Simulation summary

HfRhPt₄ (space group C2/m) was studied in DFT-r2SCAN, where its ⟨V_Bader⟩(Hf) equals 11.3 Å³, its ⟨V_Bader⟩(Rh) equals 14.7 Å³ and its ⟨V_Bader⟩(Pt) equals 17.0 Å³. A substitutional thulium impurity at the cadmium site (Tm_Cd) in ordered CdGe₀.₅Si₀.₅As₂ (space group I4̄) (2c site at fractional coordinates (0, 0.5, 0.25), growth optimized for forming this defect) was studied in r²SCAN+rVV10 with HSE06 band edges, where its defect formation energy at the valence band maximum (q = +1) equals 1.36 eV, its defect formation energy at the valence band maximum (q = 0) equals 2.36 eV and its defect formation energy at the valence band maximum (q = -1) equals 3.83 eV. pyrite-type zinc diselenide (space group Pa3̄) was studied in DFT-r2SCAN, where its vibrational Helmholtz energy A_vib at 50 K equals 24 meV/atom, its vibrational Helmholtz energy A_vib at 100 K equals 19 meV/atom, its vibrational Helmholtz energy A_vib at 200 K equals -5 meV/atom, its vibrational Helmholtz energy A_vib at 298 K equals -40 meV/atom, its vibrational Helmholtz energy A_vib at 600 K equals -192 meV/atom and its vibrational Helmholtz energy A_vib at 1000 K equals -453 meV/atom. Within DFT-r2SCAN, LaPdPt₄ (space group F4̄3m) is found to have an absorptive part of the interband relative permittivity at 0.5 eV of 81, an absorptive part of the interband relative permittivity at 0.75 eV of 53, an absorptive part of the interband relative permittivity at 1 eV of 54, an absorptive part of the interband relative permittivity at 1.25 eV of 31, an absorptive part of the interband relative permittivity at 1.5 eV of 28 and an absorptive part of the interband relative permittivity at 2 eV of 27. RbBiSTe (space group R3m) was studied in DFT-PBEsol, where its lowest optical phonon frequency at Γ (imaginary shown as negative) equals 54.62 cm^-1, its ⟨ε∞⟩ equals 9.841 and its directionally averaged long-wavelength refractive index equals 3.137. Within DFT-r2SCAN, LiAg₂SbCl₆ (space group R3) is found to have a computed SOC-corrected minimum direct gap of 3.15 eV. Within DFT-r2SCAN, cubic antiperovskite Mg₃PN is found to have a ⟨V_Bader⟩(Mg) of 5.5 Å³, a ⟨V_Bader⟩(P) of 36.3 Å³ and a ⟨V_Bader⟩(N) of 18.8 Å³. Within r²SCAN+U, MgCr₂O₂(PO₄)₂ (space group P1̄) is found to have a B/G of 1.41, a longitudinal sound velocity of 8.09 km s⁻¹, a transverse elastic wave velocity vt of 4.88 km s⁻¹, an average sound velocity of 5.40 km s⁻¹, a Debye characteristic temperature of 727 K and a minimum lattice thermal conductivity of 2.0 W/mK.